Simulation summary

rhombohedral Cu2 O6 Os1 Sb1 in R-3, #148 | r2SCAN+U | bulk modulus K: 211 GPa
orthorhombic Ba1 Bi2 Se4 in Cmcm, #63 | r2SCAN+rVV10 | band-gap shift per unit pressure: -23.5 meV/GPa | calculated volume deformation potential of the band gap a_V: 1.22 eV | calculated slope of the minimum direct gap vs. ln(V/V_0): 1.22 eV | incompressibility K: 51.8 GPa
tetragonal Al1 Au2 Pd1 in P4/mmm, #123 | r²SCAN | bare intraband plasma frequency ħω_p: 6.47 eV | smallest eigenvalue of the unscreened plasma frequency tensor: 5.41 eV | localised surface plasmon Q factor (−ε_1/ε_2) for 633 nm light: 0.12 | solar absorptance of an opaque sample: 38 % | visible light transmission (VLT) through a 10 nm film: 30 % | hyperbolic bandwidth: 0.00 eV
AgCu2NbSe4 in P-42m, Se vacancy | HSE06 | trap level E_t − E_v (+/0): 0.31 eV | trap depth E_c − E_t (+/0): 1.71 eV | trap level E_t − E_v (0/-): 1.86 eV | trap depth E_c − E_t (0/-): 0.16 eV
Ta3Nb3Pt2 in R32 | PBEsol | DOS within ~0.2 eV of E_F: 1.183 states/eV per atom | G_Hill: 97.39 GPa | VRH-averaged elastic modulus E: 256.4 GPa | elastic stiffness c11: 356.0 GPa | elastic stiffness c12: 157.6 GPa | elastic stiffness c13: 184.5 GPa
trigonal Ca3 N2 in P-3m1, #164 | r2SCAN, harmonic | min. optical phonon freq. at Γ (DFT-r2SCAN, neg. if imag.): 126 cm-1 | r2SCAN maximum zone-center phonon frequency without the nonanalytic correction: 418 cm-1 | softest cell-doubling zone-boundary phonon in r2SCAN (imaginary frequencies given as negative): -41 cm-1 | wavenumber of the largest imaginary mode at the r²SCAN level (written as negative, 0 if absent): -41 cm-1 | r²SCAN maximum phonon frequency ω_max: 569 cm-1
trigonal Cu2 Ge1 Sn1 Y2 in P3m1, #156 | r²SCAN | elastic stiffness constant C11: 176 GPa | elastic stiffness constant C12: 63.9 GPa | elastic stiffness constant C13: 57.5 GPa | elastic stiffness constant C33: 116 GPa | elastic stiffness constant C44: 71.1 GPa | elastic stiffness constant C14: 4.2 GPa
Ag2ZnSiS2Se2 in Fmm2 | MACE-MPA-0 (machine-learned potential) | average volume per atom: 23 Å³ per atom
orthorhombic Hg₂Co₂O₂(SO₄)₂·H₂O in Pbcm, #57 | r2SCAN+U | principal EFG component V_zz at the Co site: 9.65 ×10²¹ V/m² | electric field gradient asymmetry η at the cobalt nucleus: 0.55 | magnitude of C_Q(Co): 98.0 MHz | max. NQR freq. (Co): 20.3 MHz | principal EFG component V_zz at the H site: 2.90 ×10²¹ V/m² | electric field gradient asymmetry η at the hydrogen nucleus: 0.10
tetragonal Au1 Cu2 Ni1 in I4/mmm, #139 | r²SCAN | average volume per atom: 13 Å³ per atom
NaNpSnBr6 in P-31c | r2SCAN+U | mean Bader atomic volume of sodium: 9.7 Å³ | mean Bader atomic volume of neptunium: 22.3 Å³ | mean Bader atomic volume of tin: 24.3 Å³ | mean Bader atomic volume of bromine: 41.4 Å³
Tl4GeS4 in Cc | r2SCAN+rVV10 and r2SCAN | frequency of the strongest IR mode: 199 cm-1 | absolute infrared intensity of the most intense band: 376 km/mol | infrared intensity sum: 3403 km/mol | highest LO frequency of the IR-active modes: 391 cm-1
Mg3Rh3Zn in Cmmm | r²SCAN (remark: metallic, and in good metals electrons carry most of the heat) | bulk modulus divided by modulus of rigidity: 2.02 | longitudinal sound velocity: 5.05 km/s | shear sound velocity: 2.76 km/s | Debye sound velocity v_D: 3.08 km/s | θ_D: 362 K | minimum lattice contribution to the thermal conductivity: 0.92 W m⁻¹ K⁻¹
hexagonal Al2 Ir1 Zr6 in P-62m, #189 | r²SCAN | optical reflectivity R at 450 nm: 55 % | optical reflectivity R at 550 nm: 51 % | optical reflectivity R at 633 nm: 54 % | optical reflectivity R at 650 nm: 53 %
cubic Cd1 O1 in Fm-3m, #225, -1.2% biaxial strain in the (001) plane | PBEsol | lowest optical phonon frequency at Γ (imaginary shown as negative): 221.0 cm-1
cubic Nd3 O12 Sb5 in I-43m, #217 | r²SCAN | static ε_r: 20